First-principles data

Compound	Space group	System	Method	Remark	Result
Mg2ZnF6	Pnnm	CB electrons	HSE06+SOC	-	peak relaxation-time-normalized power factor at 600 K 8.7 ×10¹⁰ W/(m K² s); peak relaxation-time-normalized power factor at 900 K 16 ×10¹⁰ W/(m K² s)
InAlSeS2	Cmc21	holes	HSE06+SOC	-	peak relaxation-time-normalized power factor at 300 K 15 ×10¹⁰ W/(m K² s); peak relaxation-time-normalized power factor at 600 K 33 ×10¹⁰ W/(m K² s); peak relaxation-time-normalized power factor at 900 K 45 ×10¹⁰ W/(m K² s)
CdSiN2	Pna21	CB electrons	HSE06+SOC	-	peak relaxation-time-normalized power factor at 300 K 2.4 ×10¹⁰ W/(m K² s); peak relaxation-time-normalized power factor at 600 K 6.6 ×10¹⁰ W/(m K² s); peak relaxation-time-normalized power factor at 900 K 12 ×10¹⁰ W/(m K² s)
CaCdPb	P-62m	holes	r2SCAN+SOC	The undoped crystal's own electrons and holes change the coefficient by 10 μV/K or more up to 10²⁰ per cm³ at 300 K, up to 10²¹ at 600 K and up to 10²¹ at 900 K, and the second set's often at heavier doping and lower temperature too. Those values, of which some even have their sign reversed, hang on the overlap, and on giving electrons and holes the same relaxation time. r2SCAN can close a real gap. HSE06 gives these bands no gap	peak relaxation-time-normalized power factor at 300 K 0.026 ×10¹⁰ W/(m K² s)